monoclinic Mo$_2$As$_3$ (space group P2$_1$/m) by DFT-r2SCAN => shortest nearest-neighbor distance 2.503 angstrom